Simulation summary

| Formula | Symmetry | Case | Functional | Remark | Result | measured |
|---|---|---|---|---|---|---|
| C14H16N2O6Zn | #2 | - | r²SCAN+rVV10 | - | carbon 2p occupation number per atom 2.7; DOS-weighted average of E − E_VBM over occupied C 2p states -5.05 eV; oxygen 2p occupation number per atom 4.9; DOS-weighted average of E − E_VBM over occupied O 2p states -3.12 eV | - |
| Mg2Pt4Si3 | #64 | - | r2SCAN | - | Vzz at the Mg nucleus -1.48 ×10²¹ V/m²; EFG asymmetry (Mg) 0.17; modulus of the magnesium nuclear quadrupole coupling e²Qq/h 7.12 MHz; highest Mg NQR frequency 2.12 MHz | - |
| Cd4SeS3 | #115 | - | r²SCAN+rVV10 | - | net magnetization 0.00 μB/atom | - |
| CuAgGa4As2Te4 | #21 | 8 GPa | HSE06 | - | distance from gallium to the furthest atom in its first coordination sphere 2.555 Å; (V − V0)/V0 -10.62 % | - |
| LiTlS | P4/nmm | Tl on S's site | HSE06 | further charges may be stable | trap level Et − Ev (+2/+3) 0.97 eV; trap depth Ec − Et (+2/+3) 0.54 eV; trap level Et − Ev (+1/+2) 1.16 eV; trap depth Ec − Et (+1/+2) 0.35 eV | - |
| Hf–La–Si–O glass (19.5 at.% Hf, 13.1 at.% La, 2.8 at.% Si and 64.5 at.% O) | - | - | r²SCAN+rVV10 | a learned potential made the glass | density 7.636 g cm⁻³; elastic modulus 109.093 GPa; average cation coordination 6.428; average bond distance 2.246 Å; ΔE_form -3.713 eV atom⁻¹ | - |
| HgS | #15 | - | r²SCAN+rVV10 | - | K0 25 GPa | HgS (phase not stated): bulk modulus = 68.6 GPa |
| BaMn6O12 | #12 | - | r²SCAN+U | - | stiffness matrix element C46 -2.9 GPa | - |
| orthorhombic LaRh(111) deposited on cubic InAs(110) | - | - | r²SCAN+rVV10 | this method failed a lab check: work of separation | interfacial work of separation 1.70 J/m2 | - |
| NaSb0.75Nb0.25O3/NaSb0.5Ta0.5O3 heterojunction, (001) orientation, at the in-plane lattice constant of NaSb0.75Nb0.25O3 | - | - | a dielectric-dependent hybrid + SOC | - | valence-band edge of NaSb0.75Nb0.25O3 above that of NaSb0.5Ta0.5O3 -0.031 eV; computed bandgap of NaSb0.75Nb0.25O3 4.667 eV; computed bandgap of NaSb0.5Ta0.5O3 5.521 eV | - |
| η-Ti3NiAl2N | - | - | r2SCAN | - | net magnetization 0.00 μB/atom | - |
| Sr2Pt3Ge | R-3m | - | r2SCAN | - | computed band gap 0.00 eV | - |
| Sr6Sn2NF | #225 | - | r²SCAN+rVV10 | - | formation energy per atom -1.38 eV atom⁻¹ | - |
| Zn2TiO4 | #62 | (210)-oriented surface | r2SCAN | - | surface ionization energy 7.38 eV | - |
| Rh2PtCu3 | #38 | strained +2.25% in shear between [100] and [010] | PET-MAD-S 1.6 (machine-learned potential) | - | softest optical mode frequency at q = 0 (negative if unstable) 112.4 cm-1 | - |
| AlGa3Sb3As | #6 | - | r²SCAN+SOC | - | mean atomic volume 27.4 Å³ per atom | - |